Simulation summary

With r2SCAN+rVV10, we obtain for alpha-divanadium pentoxide (No. 59) (at 300 kelvin) a median group velocity v_g of the heat carriers in the most thermally resistive direction of 2.0 km/s and a median relaxation time of heat-carrying phonons along the lowest-κ direction of 3.1 ps.
With r2SCAN with HSE06's shift, we obtain for amorphous Hf69Al31 oxide (remark: a learned potential made the glass) a theoretical Tauc optical gap of 5.648 eV and a real part of the refractive index at 633 nm of 1.993.